At the DFT (PBEsol) level, Na substituting for Zr (next to 4 Nb, 4 Zn and 6 Zr) in Zr4NbZn3 (P4/mmm) (25% Na) shows a density of states within about 0.4 eV of the Fermi energy of 0.854 states/eV per atom.
According to DFT (r2SCAN), intermetallic TaNbRu₃ (I4mm, no. 107) has a density of states within about 0.4 eV of the Fermi energy of 0.634 states/eV per atom and a total-energy difference E − E(ordered Cmcm) of -0.472 meV per atom.